Simulation summary

We ran r2SCAN+rVV10 on Ba2Bi2S5 in C2/m and found that its electron DOS mass m$_{de}$ is 0.81 m_0, its effective density of states in the conduction band at 300 K is 1.8e+19 cm⁻³, its energy separation to the next conduction band is 0.63 eV, its hole mass is 0.47 m_0, its valence band DOS mass is 1.8 m_0 and its effective density of states in the valence band at 300 K is 5.8e+19 cm⁻³.